DFT results

[HSE06] monoclinic ZrO2 [P21/c], N on O's site next to Si on Zr's site (remark: N_O–Si_Zr(+4) has rearranged away from the named sites): binding energy (positive if they attract) (N_O(+4) + Si_Zr(0) → N_O–Si_Zr(+4)) = 2.22 eV
[r²SCAN] θ-Al2O3 [C2/m], Ga on Al's site next to Mg on Al's site: binding energy (positive if they attract) (Ga_Al(0) + Mg_Al(0) → Ga_Al–Mg_Al(0)) = -0.01 eV, binding energy (positive if they attract) (Ga_Al(0) + Mg_Al(-1) → Ga_Al–Mg_Al(-1)) = -0.01 eV
[PBE0] monoclinic HfO2 [P21/c], Ti on Hf's site next to a vacancy of O: binding energy (positive if they attract) (Ti_Hf(0) + v_O(+2) → Ti_Hf–v_O(+2)) = 0.51 eV, binding energy (positive if they attract) (Ti_Hf(0) + v_O(+1) → Ti_Hf–v_O(+1)) = 1.06 eV, binding energy (positive if they attract) (Ti_Hf(-1) + v_O(+1) → Ti_Hf–v_O(0)) = 0.63 eV, binding energy (positive if they attract) (Ti_Hf(-1) + v_O(0) → Ti_Hf–v_O(-1)) = 0.17 eV, binding energy (positive if they attract) (Ti_Hf(-2) + v_O(0) → Ti_Hf–v_O(-2)) = 0.28 eV
[HSE06] α-quartz SiO2 [P3221], Ga on Si's site next to Mg on Si's site (remark: the host may rearrange around Mg_Si(+1); a lower state of Mg_Si(+1) may be missing): binding energy (positive if they attract) (Fermi level at the valence band's top) = 1.06 eV
[HSE06] Ge, B–F defect pair (B_Ge–F_i): binding energy (positive if they attract) (B_Ge(-1) + F_i(+1) → B_Ge–F_i(0)) = 0.79 eV, binding energy (positive if they attract) (B_Ge(-1) + F_i(-1) → B_Ge–F_i(-2)) = -0.27 eV